## B3 BeTe, shear strain of +1.5% between the [110] and [001] directions
GFN1-xTB (tight binding) results
ΔE vs. the undeformed cell: 1.118 meV per atom
σ$_{shear}$: 1.123 GPa

## Ba$_{3}$Hf$_{2}$O$_{7}$ (I4/mmm), -1.5% biaxial strain parallel to (100)
PET-OMat-S (machine-learned potential) results
ΔE vs. the undeformed cell: 6.289 meV per atom
direction-averaged in-plane stress σ$_{ip}$ (positive for tension): -4.337 GPa

## Pb$_{5}$SnS$_{2}$Te$_{4}$ (Pm), -2.4% biaxial strain parallel to (100)
PET-OMAD-S (machine-learned potential) results
ΔE vs. the undeformed cell: 5.959 meV per atom
direction-averaged in-plane stress σ$_{ip}$ (positive for tension): -1.402 GPa

## LiO (C2/m), -1.2% uniaxial strain along [010]
DFT-LDA results
ΔE vs. the undeformed cell: 0.410 meV per atom
uniaxial stress (tension positive): -1.097 GPa

## Pt$_{4}$Ag$_{3}$Sn (I4/mmm), +2.4% biaxial strain parallel to (110)
r2SCAN+rVV10 results
ΔE vs. the undeformed cell: 14.20 meV per atom
direction-averaged in-plane stress σ$_{ip}$ (positive for tension): 5.667 GPa

## ordered Sr$_{0.75}$Ca$_{0.25}$Se$_{2}$ (P2), uniaxially strained by +2.4% along [001], zero transverse strain
DFT (PBEsol) results
ΔE vs. the undeformed cell: 2.771 meV per atom
uniaxial stress (tension positive): 1.337 GPa

## Mg2SiO4 (Fd-3m), +3% uniaxial strain along [111]
PBEsol+D3(BJ) results
ΔE vs. the undeformed cell: 8.083 meV per atom
uniaxial stress (tension positive): 9.283 GPa

## Sn$_{4}$SiCGe$_{4}$ (P1), -0.5% biaxial strain parallel to (001)
optPBE-vdW results
ΔE vs. the undeformed cell: 0.509 meV per atom
direction-averaged in-plane stress σ$_{ip}$ (positive for tension): -0.587 GPa

## Pb4SSe2Te (R3m), +1.5% biaxial strain in the (11-20) plane
GFN1-xTB (tight binding) results
ΔE vs. the undeformed cell: 3.731 meV per atom
direction-averaged in-plane stress σ$_{ip}$ (positive for tension): 1.349 GPa

## KNaZn3O4 (Cm), +0.75% biaxial strain in the (001) plane
r2SCAN meta-GGA results
ΔE vs. the undeformed cell: 0.511 meV per atom
direction-averaged in-plane stress σ$_{ip}$ (positive for tension): 0.709 GPa

## ordered Sn$_{0.1}$Ge$_{0.3}$Si$_{0.6}$ (R3m), +2.4% equibiaxial strain in (0001), other strain components zero
DFT (PBEsol) results
ΔE vs. the undeformed cell: 14.37 meV per atom
direction-averaged in-plane stress σ$_{ip}$ (positive for tension): 4.104 GPa

## hexagonal CdS, ε_[0001] = +1%, uniaxial
SCAN results
ΔE vs. the undeformed cell: 0.513 meV per atom
uniaxial stress (tension positive): 0.690 GPa

## Rb2Ga2SiGe (P-6m2), +3% biaxial strain in the (0001) plane
DFT (PBEsol) results
ΔE vs. the undeformed cell: 17.78 meV per atom
direction-averaged in-plane stress σ$_{ip}$ (positive for tension): 2.886 GPa

## Cd$_{6}$SnS$_{3}$Se$_{4}$ (Cm), -1% biaxial strain parallel to (001)
PET-OMAD-S (machine-learned potential) results
ΔE vs. the undeformed cell: 1.469 meV per atom
direction-averaged in-plane stress σ$_{ip}$ (positive for tension): -1.086 GPa

## ScZn$_{3}$AlO$_{6}$ (R3m), -2.25% biaxial strain parallel to (11-20)
rigid-ion Morse (force field) results
ΔE vs. the undeformed cell: 8.419 meV per atom
direction-averaged in-plane stress σ$_{ip}$ (positive for tension): -5.340 GPa

## cubic perovskite BaMoO$_{3}$, ε_[001] = -0.5%, uniaxial
PET-OMat-S (machine-learned potential) results
ΔE vs. the undeformed cell: 0.073 meV per atom
uniaxial stress (tension positive): -0.544 GPa

## Mo$_{2}$CrS$_{2}$Se$_{4}$ (P3m1), -1% biaxial strain parallel to (0001)
DFT-LDA results
remark: not the ground state; doubtful
ΔE vs. the undeformed cell: 2.904 meV per atom
direction-averaged in-plane stress σ$_{ip}$ (positive for tension): -2.555 GPa

## Sr$_{3}$V$_{2}$O$_{8}$ (C2), +1.6% equibiaxial strain in (001), other strain components zero
PET-OMAD-S+D3(BJ) (machine-learned potential) results
ΔE vs. the undeformed cell: 3.740 meV per atom
direction-averaged in-plane stress σ$_{ip}$ (positive for tension): 2.695 GPa

## PbSnSSe (R3m), uniaxially strained by +1.6% along [1-100], zero transverse strain
DFT-LDA results
ΔE vs. the undeformed cell: 2.023 meV per atom
uniaxial stress (tension positive): 1.606 GPa

## In$_{2}$SnBi$_{2}$ (C2/m), +0.5% biaxial strain parallel to (100)
r2SCAN meta-GGA results
ΔE vs. the undeformed cell: 0.299 meV per atom
direction-averaged in-plane stress σ$_{ip}$ (positive for tension): 0.286 GPa

## D019 Ti$_{3}$In (P6$_{3}$/mmc), ε_[1-100] = +1%, uniaxial
SevenNet-l3i5 (machine-learned potential) results
ΔE vs. the undeformed cell: 0.256 meV per atom
uniaxial stress (tension positive): 0.466 GPa

## AgSnTlS3 (Cmcm), +1.6% biaxial strain in the (001) plane, other dimensions held
DFT (PBEsol) results
ΔE vs. the undeformed cell: 1.847 meV per atom
direction-averaged in-plane stress σ$_{ip}$ (positive for tension): 0.997 GPa

## Pb$_{5}$S$_{2}$Se$_{2}$Te (R3m), ε_[0001] = -2%, uniaxial
AM05 results
ΔE vs. the undeformed cell: 1.683 meV per atom
uniaxial stress (tension positive): -0.924 GPa

## Hg$_{4}$ZnSe$_{4}$Te (Imm2), -1% biaxial strain parallel to (001)
GAM results
ΔE vs. the undeformed cell: 0.857 meV per atom
direction-averaged in-plane stress σ$_{ip}$ (positive for tension): -0.365 GPa

## CaAuSb (P6$_{3}$mc), +0.8% biaxial strain parallel to (10-10)
PET-OMat-S (machine-learned potential) results
ΔE vs. the undeformed cell: 0.675 meV per atom
direction-averaged in-plane stress σ$_{ip}$ (positive for tension): 0.537 GPa

## Sr2CaGa2As4 (C2/m), -1.2% biaxial strain in the (001) plane
MACE-MPA-0 (machine-learned potential) results
ΔE vs. the undeformed cell: 1.984 meV per atom
direction-averaged in-plane stress σ$_{ip}$ (positive for tension): -1.055 GPa

## GaAl$_{5}$P$_{5}$As (Cm), +2% biaxial strain parallel to (001)
SCAN+rVV10 results
ΔE vs. the undeformed cell: 9.817 meV per atom
direction-averaged in-plane stress σ$_{ip}$ (positive for tension): 3.649 GPa

## SrPb$_{5}$Te$_{6}$ (C2/m), -1.5% biaxial strain parallel to (001)
DFT (PBEsol) results
ΔE vs. the undeformed cell: 2.697 meV per atom
direction-averaged in-plane stress σ$_{ip}$ (positive for tension): -0.847 GPa

## YSeI (Pmmn), -3% biaxial strain in the (001) plane, other dimensions held
r2SCAN+D3(BJ) results
ΔE vs. the undeformed cell: 20.40 meV per atom
direction-averaged in-plane stress σ$_{ip}$ (positive for tension): -3.313 GPa

## NbZn2Ga (P4/mmm), -0.75% uniaxial strain along [100]
PET-OMat-S (machine-learned potential) results
ΔE vs. the undeformed cell: 0.491 meV per atom
uniaxial stress (tension positive): -1.334 GPa

## orthorhombic Cu$_{2}$GeSe$_{3}$, -1% biaxial strain parallel to (010)
HSE12s results
ΔE vs. the undeformed cell: 1.655 meV per atom
direction-averaged in-plane stress σ$_{ip}$ (positive for tension): -1.209 GPa

## ordered InAs$_{0.75}$Sb$_{0.25}$ (R3m), -0.5% biaxial strain parallel to (0001)
PET-OMAD-S (machine-learned potential) results
ΔE vs. the undeformed cell: 0.474 meV per atom
direction-averaged in-plane stress σ$_{ip}$ (positive for tension): -0.505 GPa